DFT results

Ba1 O8 Te3 [No. 15] / HSE06 / computed energy band gap 4.07 eV